Computed values

crystal	symmetry	functional	remark	result
A15 Ti3Ir	Pm-3n, cubic	MACE-MPA-0 (machine-learned potential)	-	unit cell volume 122.9 Å³; number of atoms in the cell 8
ErCuGe	P63/mmc, hexagonal	PBEsol	-	cell volume (Z = 2) 110.6 Å³
NbPtTe4	P2/m	r²SCAN+D3(BJ)	-	conventional cell volume (6 atoms) 162.2 Å³; volume per atom 27.04 Å³
Ca2Bi2O7	Imma, orthorhombic	SOGGA11	-	volume of the conventional unit cell 654.7 Å³; number of formula units Z 4
Ca3Mn2O7	I4/mmm, tetragonal	PBEsol	not the ground state	unit-cell volume (24 atoms) 261.7 Å³; volume per atom 10.90 Å³
Zr2IrCo	R-3m, rhombohedral	MACE-MPA-0 (machine-learned potential)	-	conventional cell volume (hexagonal axes) 209.7 Å³; number of formula units Z 3
SnGe	I212121, orthorhombic	PBEsol	-	volume of the unit cell 455.5 Å³; number of formula units Z 8
Ta3Mo5	I4mm, tetragonal	PBEsol	-	cell volume (Z = 2) 257.5 Å³